Calculated properties

orthorhombic LaBr3 (Cmcm, No. 63) was studied in SevenNet-l3i5+D3(BJ) (machine-learned potential), where its cell volume V equals 487.5 Å³ and its number of formula units Z equals 4.
Within DFT-r2SCAN, rhombohedral Mg16RhAl12 (R3m, No. 160) is found to have a unit cell volume (hexagonal axes, Z = 3) of 1670 Å³.